Computed values

| compound | symmetry | case | theory | E_form [eV/atom] | lab value |
|---|---|---|---|---|---|
| Ce2Li6N6U | P-31m | - | DFT-r2SCAN | -1.2 | - |
| Sr2ZnGa3Al4 | P-4m2 | - | DFT (LDA) | -0.4 | - |
| S2Zn | Pa-3 | - | r2SCAN+D3 | -0.5 | - |
| KMgO4P | P21 | - | DFT-r2SCAN | -2.7 | - |
| TiMo3W2PtCu | Pm | - | DFT-r2SCAN | 0.0 | - |
| Ge7Si25 | P1 | - | DFT-r2SCAN | 0.0 | - |
| β-AlLi | Fd-3m | - | PBE+D3 | -0.2 | formation enthalpy -13 kcal/mol (298 K) |
| In5Ge3 | P-3m1 | - | DFT-PBEsol | 0.0 | - |
| HfZn3 | Pm-3m | - | DFT-r2SCAN | -0.2 | - |
| HfZrN2 | P63/mmc | - | optPBE-vdW | -1.9 | - |
| ReS4W | P-3m1 | - | r2SCAN+D3(BJ) | -0.7 | - |
| TiNi2Rh | P4/mmm | - | DFT-r2SCAN | -0.6 | - |
| Ag2AuPt | R-3m | 2/2 SL | DFT-PBEsol | 0.0 | - |
| TaV2Ge2 | P4/mbm | - | PET-OMAD-S (machine-learned potential) | -0.3 | - |
| Li3GdAs2 | P-3m1 | - | PET-OMat-S (machine-learned potential) | -1.0 | - |
| In2O6SnSr | R3 | - | RPA@r2SCAN | -2.1 | - |
| AlNiZn2 | P3m1 | - | DFT-r2SCAN | -0.3 | - |
| Ag3Sc2Sn3 | Pmmm | - | DFT-r2SCAN | -0.3 | - |
| BiCl3O3Sr3 | Pnma | - | DFT-r2SCAN | -2.6 | - |
| KUSe4 | C2/m | - | r2SCAN+rVV10 | -1.2 | - |